Simulation summary

| Compound | Space group | Method | Result |
|---|---|---|---|
| L10 NiCu | P4/mmm | r2SCAN | compression modulus 193 GPa |
| La₂Cu₄GaAl₃ | P4̄m2 | r2SCAN | C11 155 GPa; C12 39.8 GPa; C13 76.6 GPa; C33 109 GPa; C66 29.7 GPa |